Simulation summary

At the MACE-MPA-0 (machine-learned potential) level, TiO2 (P3121, #152) shows a unit cell volume (Z = 3) of 177.5 Å³.